Formula & Space group & Theory & Result \\
\hline
V$_{4}$CP$_{2}$N & P$\bar{3}$m1 & DFT-r2SCAN & unit cell volume (Z = 1) 87.68 Å³ \\
Nb$_{5}$Si$_{4}$ & Cmce & DFT-r2SCAN & unit cell volume 583.9 Å³; number of formula units Z 4 \\
RhPb$_{3}$ & I$\bar{4}$2m & DFT (LDA) & unit cell volume (Z = 8) 740.5 Å³ \\
Ca3CuAu6Ge4 & Imm2 & DFT-r2SCAN & volume of the conventional unit cell (28 atoms) 545.7 Å³ \\